Simulation summary

* Ba$_{6}$PN$_{2}$F$_{3}$ (C2/m, no. 12): r2SCAN+rVV10 Ba 5p PDOS per atom integrated over occupied states 5.9, occupied Ba 5p band centre relative to the VBM -12.58 eV, P 3p PDOS per atom integrated over occupied states 4.8, occupied P 3p band centre relative to the VBM -0.40 eV, N 2p PDOS per atom integrated over occupied states 4.7, occupied N 2p band centre relative to the VBM -0.40 eV
* V$_{2}$Al$_{5}$Ge$_{5}$ (Cmcm, no. 63): DFT-r2SCAN enthalpy of formation -0.15 eV/atom
* La$_{2}$Pt$_{3}$Zn$_{2}$ (Cmcm, no. 63): DFT-r2SCAN density of states at the Fermi level with spin-orbit coupling 0.50 per eV per atom, cohesive energy per atom with spin-orbit coupling (SOC) 4.71 eV/atom
* Ca3YMn4O12 (Pm): r2SCAN+U atomic volume 10.6 Å³/atom
* CsLiZnCl$_{4}$ (P2$_{1}$/m, no. 11): r2SCAN+rVV10 energy above the ground-state hull 29 meV/atom, crystal binding energy relative to isolated atoms 3.25 eV/atom, mass per unit volume 3.14 g/cc
* In$_{2}$Ge$_{3}$N$_{4}$ (C2/m, no. 12): DFT-r2SCAN mass per unit volume 5.96 g/cc, energy above the lowest-energy combination of other phases 87 meV/atom, crystal binding energy relative to isolated atoms 3.99 eV/atom, total DOS at the Fermi energy 0.12 per eV per atom
* ZrNb$_{3}$C$_{4}$ (Cmmm, no. 65): DFT-r2SCAN B$_{0}$ 291 GPa
* LaPdCuGa(11$\bar{2}$0) surface (R3m, no. 160), 6.5 Å thin film: DFT-PBEsol electronic DOS in a window of about ±0.2 eV centered on the Fermi energy 0.731 states/eV per atom
* Na2MnGe2Se6 (I4/mcm): r2SCAN+rVV10 electron effective mass m* 0.73 m₀
* Y$_{2}$CoZn (Amm2, no. 38): DFT-r2SCAN net magnetization 0.00 μB/atom
* YGaI$_{4}$ (C2/m, no. 12): vdW-DF3-opt1 lowest Γ-point phonon frequency excluding acoustic modes (imaginary reported as negative) 34.19 cm⁻¹
* V$_{2}$GaC (P6$_{3}$/mmc, no. 194), under uniaxial strain of +1.2% in the [11$\bar{2}$0] direction: r2SCAN+SOC atomic volume 11.9 Å³/atom
* ScTiZn$_{2}$ (P4/mmm, no. 123): DFT-r2SCAN ⟨q$_{Bader}$⟩(Sc) 1.43 e, ⟨q$_{Bader}$⟩(Ti) 1.02 e, ⟨q$_{Bader}$⟩(Zn) -1.22 e
* VAu$_{5}$ (P2/m, no. 10), +1.5% equibiaxial strain in (001), other strain components zero: vdW-DF2 net magnetization 0.00 μB/atom
* B2 RhIn, +0.8% (110) biaxial strain: DFT-PBEsol lowest Γ-point phonon frequency excluding acoustic modes (imaginary reported as negative) 166.4 cm⁻¹
* La$_{2}$Rh$_{2}$Ga (Cmce, no. 64): DFT-r2SCAN (remark: has imaginary modes) most negative vibrational frequency of the lattice -16 cm⁻¹, upper limit of the phonon spectrum 235 cm⁻¹